DFT results

1. rhombohedral Nb2Si3Ti2 (R-3m, no. 166): OFR2 conventional cell volume (hexagonal axes) 352.9 Å³, number of formula units Z 3